DFT results

According to DFT (r2SCAN), Ta3PdCu (space group I4mm) has a spectral position of the reflectivity minimum of 470 nm and a dip reflectance of 50 %.
At the DFT (r2SCAN) level, V6MgGe6 (space group P6/mmm) shows a spectral position of the reflectivity minimum of 410 nm and a dip reflectance of 41 %.
According to DFT (r2SCAN), AuPt9Ti2 (space group P4/mmm) has a spectral position of the reflectivity minimum of 580 nm and a dip reflectance of 62 %.
According to DFT (r2SCAN), PtRhTaTi (space group I-4m2) has a spectral position of the reflectivity minimum of 650 nm and a dip reflectance of 54 %.
At the DFT (r2SCAN) level, Ga3ZnLa3Ge2 (space group P-62m) shows a spectral position of the reflectivity minimum of 670 nm and a dip reflectance of 56 %.
According to DFT (r2SCAN), Sn3Pd2RuMg3 (space group P-62m) has a spectral position of the reflectivity minimum of 580 nm and a dip reflectance of 44 %.
At the DFT (r2SCAN) level, GaRhRuTi (space group F-43m) shows a spectral position of the reflectivity minimum of 480 nm and a dip reflectance of 48 %.
At the DFT (r2SCAN) level, TiHf3Sb2P2 (space group P3m1) shows a spectral position of the reflectivity minimum of 460 nm and a dip reflectance of 43 %.
At the DFT (r2SCAN) level, In3Ir2Ba2 (space group C2/m) shows a spectral position of the reflectivity minimum of 540 nm and a dip reflectance of 44 %.
According to DFT (r2SCAN), BaCu2SbAs (space group P4/nmm) has a spectral position of the reflectivity minimum of 620 nm and a dip reflectance of 28 %.
According to DFT (r2SCAN), Al4NiSr2Ge2 (space group I4/mmm) has a spectral position of the reflectivity minimum of 400 nm and a dip reflectance of 49 %.
According to DFT (r2SCAN), Zn4PtIrSi2 (space group P-6m2) has a spectral position of the reflectivity minimum of 600 nm and a dip reflectance of 43 %.
According to DFT (r2SCAN), SnAgCu (space group F-43m) has a spectral position of the reflectivity minimum of 470 nm and a dip reflectance of 43 %.
At the DFT (r2SCAN) level, Pt2EuSi2 (space group I4/mmm) shows a spectral position of the reflectivity minimum of 390 nm and a dip reflectance of 31 %.
According to DFT (r2SCAN), Li2La2Si3 (space group Cmcm) has a spectral position of the reflectivity minimum of 490 nm and a dip reflectance of 45 %.
According to DFT (r2SCAN), FeWTi2 (space group P4/mmm) has a spectral position of the reflectivity minimum of 470 nm and a dip reflectance of 51 %.
According to DFT (r2SCAN), ZnAu6Ag5 (space group C2/m) has a spectral position of the reflectivity minimum of 420 nm and a dip reflectance of 35 %.
According to r2SCAN+rVV10, ScY3La2Te6 (space group C2/m) has a spectral position of the reflectivity minimum of 490 nm and a dip reflectance of 11 %.
At the DFT (r2SCAN) level, Ga2Mo5Ti (space group P-4m2) shows a spectral position of the reflectivity minimum of 480 nm and a dip reflectance of 56 %.
According to DFT (r2SCAN), SnAgLi2 (space group F-43m) has a spectral position of the reflectivity minimum of 530 nm and a dip reflectance of 3 %.
According to DFT (r2SCAN), Nb3CoAl3Si2 (space group P-62m) has a spectral position of the reflectivity minimum of 740 nm and a dip reflectance of 56 %.
According to DFT (r2SCAN), La3Ir3O11 (space group Pn-3) has a spectral position of the reflectivity minimum of 680 nm and a dip reflectance of 10 %.
At the DFT (r2SCAN) level, Al3Ni2Th (space group P6/mmm) shows a spectral position of the reflectivity minimum of 700 nm and a dip reflectance of 53 %.